formula, space group, system, functional, result, measured
ZrMn4Ni15, "P4/mmm, tetragonal", -, DFT-r2SCAN, local magnetic moment on Zr -0.10 μ_B, -
MgMn3Te4, "P-4m2, tetragonal", T = 300 K, r2SCAN+rVV10, lattice thermal conductivity (kL) 8.0 W/(m·K); lattice thermal conductivity κ_pure of isotopically pure material 8.1 W/(m·K); lattice thermal conductivity including grain-boundary scattering (100 nm grains) 3.2 W/(m·K); lattice component of thermal diffusivity 6.3 mm²/s; isochoric heat capacity Cv 1.26 MJ/(m³ K); anharmonic phonon linewidth as a percentage of phonon frequency (weighted by heat capacity) 1.2, -
C12H14N2O3S3, P-1, -, r2SCAN+rVV10, formation energy per atom -0.20 eV atom⁻¹, -
AuSe3, Pnma, -, r2SCAN+rVV10, interband ε2 at 0.5 eV 16; interband ε2 at 0.75 eV 8.7; interband ε2 at 1 eV 5.7; interband ε2 at 1.25 eV 5.9; interband ε2 at 1.5 eV 9.3; interband ε2 at 2 eV 8.5, -
MgCr2V2S8, Imm2, -, DFT-r2SCAN, E_hull 45 meV atom⁻¹; cohesive energy per atom 4.32 eV atom⁻¹; ρ_calc 3.31 g/cm3, -
KInAs2O7, "P-1, triclinic", -, r2SCAN shifted to the HSE06 gap, n∞ 1.69; clamped-ion dielectric permittivity ε(∞) 2.84; index of refraction n for 589 nm light 1.71; optical birefringence (λ → ∞) 0.010; refractive-index anisotropy at 589 nm 0.011; reciprocal dispersive power 47, -
MgTiPdZn, "F-43m, cubic", -, DFT-r2SCAN, real part of the dielectric function at 633 nm -2.0; imaginary dielectric function ε2(633 nm) 14, -
Ca2RuH6, "Fm-3m, cubic", T = 300 K, DFT-r2SCAN, median phonon mean free path for heat conduction 46 nm; median speed of heat-carrying phonons 3.2 km/s, -
"MgxZn1−xO (x = 0.1875)–ZnO heterointerface, (0001) orientation, at the in-plane lattice constant of Mg0.1875Zn0.8125O", -, -, HSE06 with spin–orbit coupling, conduction band lineup (second layer measured from the first layer) -0.269 eV; calculated band gap of the first layer 2.857 eV; calculated band gap of the second layer 2.472 eV, -
Ag7In, Fm-3m, -, DFT-r2SCAN, Ag–Ag nearest-neighbor distance 2.93 Å; Ag–In nearest-neighbor distance 2.93 Å, -
Sr2B, "P2/m, monoclinic", -, DFT-r2SCAN, ρ_calc 2.73 g/cm3; cohesive energy per atom 3.42 eV atom⁻¹; Fermi-level density of states 0.35 per eV per atom, -
C6H4BrNO, "P21/c, monoclinic", -, r2SCAN+rVV10, occupation n_2p per N atom 3.5; centre of gravity of the occupied N 2p states with respect to the top of the valence band -3.63 eV; occupation n_4p per Br atom 5.0; centre of gravity of the occupied Br 4p states with respect to the top of the valence band -2.03 eV, -
NiTa2S6, "C2/m, monoclinic", "2D slab, 2-layer", r2SCAN+D3(BJ), energy of cleavage 0.44 J m-2, -
ScInSe2, "P63/mmc, hexagonal", -, DFT-PBEsol, lowest Γ-point phonon frequency excluding acoustic modes (imaginary reported as negative) 41.52 1/cm, -
Ca3Rh2Si2, "Pbcm, orthorhombic", -, DFT-r2SCAN, electric field gradient Vzz at Rh -12.7 ×10²¹ V/m²; asymmetry parameter of the electric field gradient at Rh 0.66, -
chalcopyrite CuBSe2, "I-42d, tetragonal", Se_i, r2SCAN with HSE06 band edges, trap level Et − Ev (+1/0) 0.07 eV; trap depth Ec − Et (+1/0) 2.33 eV; trap level Et − Ev (0/-2) 2.06 eV; trap depth Ec − Et (0/-2) 0.34 eV, -
SnSe2, R-3m, -, HSE06+D3(BJ), calculated direct band gap 1.266 eV, "SnSe2 (CdI2 type (C6), P-3m1): smallest direct gap 1.62 eV (direct transition, optical absorption)"
Y5PdAl4, P4/mmm, "(001) surface, ending in Al over Y, Al, Y and Pd", DFT-r2SCAN, work function 3.96 eV, -
ZrCu4Ag, F-43m, -, DFT-r2SCAN, formation energy per atom -0.16 eV atom⁻¹, -
NaCu3Hf2O6, C2/m, -, DFT-HSE06, calculated direct band gap 3.73 eV, -
InAl3P3Sb, "Pmm2, orthorhombic", -3% (001) biaxial strain, PET-OMAD-S (machine-learned potential), lowest Γ-point phonon frequency excluding acoustic modes (imaginary reported as negative) 57.62 1/cm, -
Sc2Pd, "Fd-3m, cubic", -, DFT-r2SCAN, formation energy per atom -0.66 eV atom⁻¹, -
TiNb2CrN4, "R3m, rhombohedral", -, PET-OMat-S (machine-learned potential), bulk modulus B 280 GPa, -
MgPt2In, "Cmcm, orthorhombic", -, DFT-HSE06, average DOS within approximately ±0.2 eV of the Fermi level 0.210 states/eV per atom, -